crystal; space group; theory; remark; result
ilmenite FeTiO3; -; HSEsol; -; volume of the unit cell (hexagonal axes, 30 atoms) 306.6 Å³
Be2SnGeSb2As2; C2; HISS; -; "cell volume 374.5 Å³; number of formula units Z 2"
La8SiTe4S3; R-3m; r2SCAN+rVV10; -; "cell volume (hexagonal axes) 1442 Å³; number of atoms in the cell 48"
In5N2Sb3; Imm2; r²SCAN; -; "unit cell volume 514.0 Å³; number of atoms in the cell 20"
Rb2KAs; P63/mmc; r²SCAN; -; "volume of the unit cell 325.5 Å³; number of formula units Z 2"
AgBiO2; C2/m; PBEsol; -; "volume of the unit cell (16 atoms) 287.2 Å³; volume per atom 17.95 Å³"
ZnTiF6; Fm-3m; PET-MAD-S 1.6 (machine-learned potential); -; unit cell volume (32 atoms) 466.1 Å³
NiB4; Cm; r²SCAN; -; "unit cell volume (10 atoms) 75.50 Å³; volume per atom 7.550 Å³"
Ba4SnSiO8; Pm; r²SCAN; -; "conventional cell volume 260.0 Å³; number of formula units Z 1"
LaAgAl3; I4mm; rev-vdW-DF2; -; "unit cell volume 209.7 Å³; number of atoms in the cell 10"
Cr2Pt3; I4/mmm; SevenNet-l3i5 (machine-learned potential); -; "cell volume V 141.5 Å³; number of formula units Z 2"
DySb2AsSe5S; P21/m; r2SCAN+rVV10; -; "cell volume 515.6 Å³; number of atoms in the cell 20"
Zr2Ag; I4/mmm; EAM (force field); doubtful: it relaxed to a cell whose proportions differ from the given one's by over 8%; "cell volume V (6 atoms) 128.4 Å³; volume per atom 21.40 Å³"
Ca2Pd3Si; R-3m; HISS; -; "volume of the unit cell (hexagonal axes) 330.6 Å³; number of formula units Z 3; volume per atom 18.37 Å³"
KReCl5F; I4mm; r²SCAN; -; "unit-cell volume 596.4 Å³; number of atoms in the cell 16"
InGa2N3; P3m1; PW91; -; cell volume V (6 atoms) 80.30 Å³
RuGe; Pm-3m; PBE; -; "unit cell volume 27.93 Å³; number of formula units Z 1"
PtAuIn3; P2/m; MACE-MPA-0 (machine-learned potential); -; "unit cell volume 218.8 Å³; number of atoms in the cell 10; volume per atom 21.88 Å³"
Ti2SnO6; P2/c; r2SCAN+rVV10; -; conventional cell volume (Z = 4) 386.3 Å³
LiAlSnSe4; I-4; r²SCAN; -; "cell volume 374.1 Å³; number of atoms in the cell 14"
Zr2Cu; Cmce; r²SCAN; -; "conventional cell volume (Z = 8) 483.8 Å³; volume per atom 20.16 Å³"
SrLu2ZnO5; P3m1; HSEsol; -; "conventional cell volume 120.1 Å³; number of formula units Z 1"
HfSiC2; R3m; PET-OMAD-S+D3(BJ) (machine-learned potential); -; "cell volume (hexagonal axes) 153.4 Å³; number of atoms in the cell 12"
Hf2TaNbN2; P4mm; PBEsol; -; "unit cell volume 82.99 Å³; number of formula units Z 1; volume per atom 13.83 Å³"